Simulation summary

Nb3AlC2 (P63/mmc, hexagonal)
functional: r2SCAN
L* value: 80
CIELAB red-green coordinate a*: 1
colour coordinate b*: 5
C* value in CIELAB color space: 6

Ba2Sr2Au3 (I213, cubic)
functional: r2SCAN
L* value: 87
CIELAB red-green coordinate a*: -3
colour coordinate b*: 9
C* value in CIELAB color space: 9

Hf3Ni2PdAl3 (P-62m, hexagonal)
functional: r2SCAN
L* value: 81
CIELAB red-green coordinate a*: 0.00
colour coordinate b*: 1
C* value in CIELAB color space: 1

Ni2IrZn8 (C2/m, monoclinic)
functional: r2SCAN
L* value: 77
CIELAB red-green coordinate a*: 3
colour coordinate b*: 2
C* value in CIELAB color space: 3

ScBi (P63/mmc)
functional: r2SCAN+rVV10
L* value: 73
CIELAB red-green coordinate a*: -1
colour coordinate b*: -1
C* value in CIELAB color space: 1

ordered Mg0.5Zn0.5Pd (P4/mmm, tetragonal)
functional: r2SCAN
L* value: 81
CIELAB red-green coordinate a*: 2
colour coordinate b*: 8
C* value in CIELAB color space: 9

La6NiAl2 (P-62m, hexagonal)
functional: r2SCAN
L* value: 85
CIELAB red-green coordinate a*: 2
colour coordinate b*: 3
C* value in CIELAB color space: 3

Ni5GeB2 (I4/mcm, tetragonal)
functional: r2SCAN
L* value: 79
CIELAB red-green coordinate a*: 0.00
colour coordinate b*: 12
C* value in CIELAB color space: 12

Y3Rh9Sn3Si2 (P-62m, hexagonal)
functional: r2SCAN
L* value: 78
CIELAB red-green coordinate a*: 0.00
colour coordinate b*: 6
C* value in CIELAB color space: 6

VCoSb (F-43m)
functional: r2SCAN
L* value: 75
CIELAB red-green coordinate a*: 1
colour coordinate b*: -4
C* value in CIELAB color space: 4

ScAl2 (Cmmm)
functional: r2SCAN
L* value: 80
CIELAB red-green coordinate a*: 3
colour coordinate b*: 2
C* value in CIELAB color space: 3

YZnGe (P-6m2, hexagonal)
functional: r2SCAN
L* value: 75
CIELAB red-green coordinate a*: 0.00
colour coordinate b*: 6
C* value in CIELAB color space: 6

CaY3S4 (Pmmm, orthorhombic)
functional: r2SCAN
L* value: 84
CIELAB red-green coordinate a*: -4
colour coordinate b*: 54
C* value in CIELAB color space: 54

Rh3PdGe2 (Pmc21, orthorhombic)
functional: r2SCAN
L* value: 79
CIELAB red-green coordinate a*: 0.00
colour coordinate b*: 4
C* value in CIELAB color space: 4

Mg3RhPd2Ga3 (P-62m)
functional: r2SCAN
L* value: 82
CIELAB red-green coordinate a*: 0.00
colour coordinate b*: 9
C* value in CIELAB color space: 9

BaNi5 (P6/mmm, hexagonal)
functional: r2SCAN
L* value: 80
CIELAB red-green coordinate a*: 0.00
colour coordinate b*: 4
C* value in CIELAB color space: 4

Ag2Au3 (I4/mmm)
functional: r2SCAN
L* value: 93
CIELAB red-green coordinate a*: -3
colour coordinate b*: 40
C* value in CIELAB color space: 41

VNi2Pt (I-4m2)
functional: r2SCAN
L* value: 87
CIELAB red-green coordinate a*: -3
colour coordinate b*: -2
C* value in CIELAB color space: 3

Zr4PtCu (P4/mmm, tetragonal)
functional: r2SCAN
L* value: 82
CIELAB red-green coordinate a*: 0.00
colour coordinate b*: 2
C* value in CIELAB color space: 2

Ca2YSnO (P4/mmm, tetragonal)
functional: r2SCAN
L* value: 63
CIELAB red-green coordinate a*: -3
colour coordinate b*: -9
C* value in CIELAB color space: 10

Sn (I41/amd)
functional: r2SCAN
L* value: 94
CIELAB red-green coordinate a*: 1
colour coordinate b*: -2
C* value in CIELAB color space: 2

Zr3NiRhAuZn3 (P-6, hexagonal)
functional: r2SCAN
L* value: 81
CIELAB red-green coordinate a*: -4
colour coordinate b*: 4
C* value in CIELAB color space: 5

Ca2SbSe (C2/m, monoclinic)
functional: r2SCAN+rVV10
L* value: 58
CIELAB red-green coordinate a*: 15
colour coordinate b*: 15
C* value in CIELAB color space: 21

Ti2TcGa (P4/mmm, tetragonal)
functional: r2SCAN
L* value: 80
CIELAB red-green coordinate a*: -2
colour coordinate b*: 1
C* value in CIELAB color space: 2